crystal, space group, theory, result
monoclinic GaPS2Se2, "C2, no. 5", PET-OMat-S+D3(BJ) (machine-learned potential), conventional cell volume 281.4 Å³; number of atoms in the cell 12; volume per atom 23.45 Å³
orthorhombic copper gallium aluminum selenide Cu2GaAlSe4, "Aem2, no. 39", PET-OMat-S (machine-learned potential), conventional cell volume (32 atoms) 721.1 Å³